| Formula | Symmetry | Functional | Remark | Result |
|---|---|---|---|---|
| BiCrO3 | Pnma | r²SCAN+U | - | elastic modulus c11 272 GPa; elastic modulus c12 121 GPa; elastic modulus c13 156 GPa; elastic modulus c22 331 GPa; elastic modulus c23 133 GPa; elastic modulus c33 300 GPa |
| monoclinic Ag3SnF7 | Cm | DFT (r2SCAN) | - | elastic modulus c46 2.0 GPa |
| tetragonal RbLaSi(CN2)4 | I-4 | DFT (r2SCAN) | elastically unstable | elastic modulus c16 13.8 GPa |
| monoclinic HfVO4F | C2/m | DFT (r2SCAN) | - | elastic modulus c44 17.7 GPa; elastic modulus c55 65.4 GPa; elastic modulus c66 26.1 GPa; elastic modulus c15 31.9 GPa; elastic modulus c25 1.4 GPa; elastic modulus c35 18.5 GPa |
| orthorhombic CaMgSiO4 | Pnma | DFT (r2SCAN) | elastically unstable | elastic modulus c44 -9.4 GPa; elastic modulus c55 77.8 GPa; elastic modulus c66 51.3 GPa |
| orthorhombic Mg2HgS3 | Fdd2 | DFT (r2SCAN) | - | elastic modulus c11 90.4 GPa; elastic modulus c12 34.5 GPa; elastic modulus c13 52.3 GPa; elastic modulus c22 90.6 GPa; elastic modulus c23 52.2 GPa; elastic modulus c33 73.5 GPa |
| cubic La7Sb | Fm-3m | DFT (r2SCAN) | - | elastic modulus c11 53.4 GPa; elastic modulus c12 23.1 GPa; elastic modulus c44 25.5 GPa |
| Sr3Fe3NbSi2O14 | P321 | r²SCAN+U | - | elastic modulus c11 129 GPa; elastic modulus c12 71.9 GPa; elastic modulus c13 71.4 GPa; elastic modulus c33 193 GPa; elastic modulus c44 41.3 GPa; elastic modulus c14 -8.7 GPa |
| Ni2Co3Te3O16 | Cm | r²SCAN+U | - | elastic modulus c46 1.4 GPa |
| Gd3InO6 | R-3 | DFT (r2SCAN) | - | elastic modulus c15 6.6 GPa |
| monoclinic V9Mn2 | C2/m | DFT (r2SCAN) | - | elastic modulus c11 289 GPa; elastic modulus c12 177 GPa; elastic modulus c13 179 GPa; elastic modulus c22 274 GPa; elastic modulus c23 197 GPa; elastic modulus c33 260 GPa |
| tetragonal MgPd2Al | P4/mmm | DFT (r2SCAN) | - | elastic modulus c11 163 GPa; elastic modulus c12 113 GPa; elastic modulus c13 112 GPa; elastic modulus c33 138 GPa; elastic modulus c44 76.4 GPa; elastic modulus c66 68.2 GPa |
| monoclinic Ca4CoNi2C5 | C2/m | DFT (r2SCAN) | - | elastic modulus c44 32.5 GPa; elastic modulus c55 79.2 GPa; elastic modulus c66 11.2 GPa; elastic modulus c15 -21.2 GPa; elastic modulus c25 0.0 GPa; elastic modulus c35 -18.6 GPa |
| Y2Ga3Sn3 | Pmmm | DFT (r2SCAN) | - | elastic modulus c11 105 GPa; elastic modulus c12 52.3 GPa; elastic modulus c13 45.6 GPa; elastic modulus c22 93.5 GPa; elastic modulus c23 58.7 GPa; elastic modulus c33 93.3 GPa |
| rhombohedral V2Mn3CoGa2 | R3m | DFT (r2SCAN) | - | elastic modulus c11 233 GPa; elastic modulus c12 65.6 GPa; elastic modulus c13 36.2 GPa; elastic modulus c33 276 GPa; elastic modulus c44 38.5 GPa; elastic modulus c14 -36.5 GPa |
| monoclinic Ag5ZnAl6 | C2/m | DFT (r2SCAN) | - | elastic modulus c44 35.6 GPa; elastic modulus c55 35.5 GPa; elastic modulus c66 20.9 GPa; elastic modulus c15 11.9 GPa; elastic modulus c25 -13.9 GPa; elastic modulus c35 -3.3 GPa |
| monoclinic Ta6Nb2Au | C2/m | DFT (r2SCAN) | - | elastic modulus c44 53.6 GPa; elastic modulus c55 49.5 GPa; elastic modulus c66 61.3 GPa; elastic modulus c15 0.8 GPa; elastic modulus c25 -13.1 GPa; elastic modulus c35 6.5 GPa |
| cubic TiMnIrGe | F-43m | DFT (r2SCAN) | - | elastic modulus c11 396 GPa; elastic modulus c12 162 GPa; elastic modulus c44 119 GPa |
| tetragonal SrCu6Sb2 | P4/mmm | DFT (r2SCAN) | - | elastic modulus c11 141 GPa; elastic modulus c12 18.4 GPa; elastic modulus c13 48.9 GPa; elastic modulus c33 99.1 GPa; elastic modulus c44 25.6 GPa; elastic modulus c66 4.0 GPa |
| monoclinic LaAu2O4 | C2/c | DFT (r2SCAN) | - | elastic modulus c44 34.8 GPa; elastic modulus c55 40.2 GPa; elastic modulus c66 46.5 GPa; elastic modulus c15 -22.9 GPa; elastic modulus c25 5.1 GPa; elastic modulus c35 11.7 GPa |
| Cs2SeO3 | P-3m1 | DFT (r2SCAN) | - | elastic modulus c11 38.9 GPa; elastic modulus c12 19.1 GPa; elastic modulus c13 14.9 GPa; elastic modulus c33 29.4 GPa; elastic modulus c44 5.0 GPa; elastic modulus c14 0.5 GPa |
| Ti3Zn2Al4 | C2/m | DFT (r2SCAN) | - | elastic modulus c11 243 GPa; elastic modulus c12 69.1 GPa; elastic modulus c13 45.2 GPa; elastic modulus c22 243 GPa; elastic modulus c23 63.8 GPa; elastic modulus c33 237 GPa |
| trigonal SiC | P3m1 | DFT (r2SCAN) | - | elastic modulus c11 530 GPa; elastic modulus c12 103 GPa; elastic modulus c13 51.3 GPa; elastic modulus c33 575 GPa; elastic modulus c44 173 GPa; elastic modulus c14 -33.5 GPa |
| monoclinic Ba8As3P2 | P2/m | r²SCAN+rVV10 | - | elastic modulus c46 6.6 GPa |